Simulation summary

1. orthorhombic TaTi2B4 (Imm2, #44): r2SCAN meta-GGA shear modulus 234 GPa, Young's modulus 539 GPa
2. Lu2ZnO4 (C2/m), at 300 K: r2SCAN meta-GGA frequency below which heat is carried (50%) 43 cm-1, frequency below which heat is carried (90%) 171 cm-1
3. trigonal Ti4Mg3N4 (P-3m1, #164): r2SCAN meta-GGA volume 12 Å³/atom
4. cubic Hg3AgLi5Sb4 (P-43m, #215): r2SCAN+rVV10 volume 22 Å³/atom
5. amorphous 79Al2O3–21Y2O3 (mol%): r2SCAN+rVV10 (remark: a learned potential made the glass; this method failed its lab check; its conductivities tend to be low) Allen-Feldman thermal conductivity (100 K) 0.500 W/(m K), Allen-Feldman thermal conductivity (150 K) 0.761 W/(m K), Allen-Feldman thermal conductivity (200 K) 0.959 W/(m K), Allen-Feldman thermal conductivity (250 K) 1.10 W/(m K), Allen-Feldman thermal conductivity (400 K) 1.35 W/(m K), Allen-Feldman thermal conductivity (500 K) 1.43 W/(m K)
6. orthorhombic MoLiNaO4 (Cmcm, #63): r2SCAN meta-GGA energy above hull 33 meV/atom, cohesive energy 5.05 eV/atom, density 3.37 g/cm³
7. trigonal Zn2Au2AgY (P-3m1, #164): r2SCAN meta-GGA plasma frequency 5.80 eV, rms Fermi velocity 8.05 ×10⁵ m/s, resistivity times mean free path 12.4 ×10⁻¹⁶ Ω m², lowest plasma frequency 5.04 eV, highest plasma frequency 6.14 eV, resistivity times mean free path along best axis 11.4 ×10⁻¹⁶ Ω m²
8. cubic SmLiCs2Br6 (Fm-3m, #225): r2SCAN+rVV10 nearest neighbours (Li–Br) 2.70 Å, nearest neighbours (Sm–Br) 2.82 Å, nearest neighbours (Cs–Br) 3.91 Å
9. orthorhombic Ni2Nb3Ta (Amm2, #38), -2.4% biaxial (100) strain at constant perpendicular cell length: r2SCAN meta-GGA lowest optical phonon at the zone centre (negative if imaginary) 125.0 cm⁻¹
10. orthorhombic GaSc2Y2N5 (Immm, #71): GGA-PBEsol electron effective mass 0.29 m_e
11. NiOBr (P4/nmm): r2SCAN+U+rVV10 colour CIELAB (L*) 86, colour CIELAB (a*) 0.00, colour CIELAB (b*) 2, colour CIELAB (C*) 2
12. CoTi3Sn2(PO4)6 (P1): r2SCAN+U energy above hull 5 meV/atom, density 3.57 g/cm³, formation energy with spin-orbit coupling -2.562 eV/atom